Calculated properties

Mn4CoO8 [C2/m]
functional: r2SCAN+U
volume of the conventional unit cell: 292.8 Å³
number of formula units Z: 2

CaAl2Si2-type Cd2BaAs2 [P-3m1]
functional: CHGNet 0.3.0 (machine-learned potential)
unit-cell volume (5 atoms): 144.4 Å³

Ge3SiO8 [C2/m]
functional: PBEsol
volume of the unit cell: 216.3 Å³
number of formula units Z: 2

NbTaN2 [P-6m2]
functional: PBEsol
unit cell volume: 41.78 Å³
number of formula units Z: 1
volume per atom: 10.45 Å³

Pd6As2Te [P-62m]
functional: PBEsol
unit cell volume: 143.4 Å³
number of atoms in the cell: 9

Ni2ZnGe [Fm-3m]
functional: r²SCAN
volume of the conventional unit cell: 188.7 Å³
number of formula units Z: 4

Fe2PdNi [P3m1]
functional: PBEsol
cell volume: 48.49 Å³
number of atoms in the cell: 4

InAuPtTe3 [Cmcm]
functional: r2SCAN+rVV10
unit cell volume (Z = 4): 598.6 Å³
volume per atom: 24.94 Å³